Calculated properties

formula & space group & method & direct absorption edge (α = 1 μm⁻¹) [eV] & theoretical energy difference ΔE (absorption onset minus band gap) [eV] & direct absorption edge (α = 10 μm⁻¹) [eV] & coefficient of direct absorption for 589 nm light [per μm] & ideal solar cell efficiency for a 0.5 μm thick absorber with direct absorption only [%] \\
\hline
trigonal BaCa$_2$MgSi$_2$O$_8$ & No. 164 & r²SCAN shifted to the HSE06 gap & 6.94 & 0.35 & 7.36 & 0.00 & 0.0 \\
monoclinic disodium hexatitanate & No. 12 & r²SCAN shifted to the HSE06 gap & 4.66 & 0.00 & 4.73 & 0.00 & 0.0 \\
trigonal CsPbYI$_6$ & No. 149 & r²SCAN shifted to the HSE06 gap + SOC & 3.18 & 0.01 & 3.35 & 0.00 & 2.9 \\
BaMnF5 & C2/c & r²SCAN+U shifted to the HSE06 gap & 5.79 & 1.29 & 6.97 & 0.00 & 0.0 \\
FrInH4 & I41/amd & r²SCAN shifted to the HSE06 gap & 5.45 & 0.40 & 5.73 & 0.00 & 0.0 \\
orthorhombic cyclooctasulfur oxide & No. 29 & r²SCAN+rVV10 shifted to the HSE06 gap & 3.30 & 0.10 & 3.50 & 0.00 & 2.1 \\
monoclinic Sr$_2$AcBiO$_6$ & No. 14 & r²SCAN shifted to the HSE06 gap & 3.86 & 0.47 & 4.12 & 0.00 & 0.1 \\
trigonal Rb$_3$ICl$_2$ & No. 164 & r²SCAN shifted to the HSE06 gap + SOC & 4.87 & 0.39 & 6.02 & 0.00 & 0.0 \\